Calculated properties

The (10-14) surface of rhombohedral As2Te2S in R-3m, No. 166 (As-terminated, with Te beneath, from the bulk band edges) was studied in HSE06 hybrid DFT, where its E_vac − E_VBM equals 5.21 eV.
Na2HfF6 in P-62m was studied in PET-MAD-S 1.6 (machine-learned potential), where its bulk modulus B equals 73 GPa.
NdAu2In in Fm-3m was studied in r2SCAN meta-GGA (remark: metallic, and in good metals electrons carry most of the heat), where its κel at room temperature from the Wiedemann–Franz relation equals 22 W/m·K, its K/G equals 4.92, its P-wave velocity VP equals 3.11 km/s, its S-wave velocity VS equals 1.25 km/s, its Debye sound velocity vD equals 1.41 km/s, its Debye temp. equals 149 K and its minimum lattice thermal conductivity κ_min equals 0.39 W/m·K.
EuAtBr in Pnma was studied in r²SCAN+rVV10, where its net magnetization equals 2.33 μ_B/atom.
monoclinic K3Ti2Br9 in P2_1, No. 4 was studied in r²SCAN+U+rVV10, where its calculated bandgap equals 1.68 eV.
Within SevenNet-0 (machine-learned potential), rhombohedral Y3Ru4Sb in R-3m, No. 166 is found to have a volume of 18.9 A^3/atom.
Within r2SCAN meta-GGA, trigonal Zr3Cu4Ge2 in P31m, No. 157 is found to have a N(E) within ~0.4 eV of EF of 0.355 states/eV per atom.
Within HSEsol, tetragonal Sc2ZrTiAg8 in I4/mmm, No. 139 is found to have a calculated bandgap of 0.00 eV.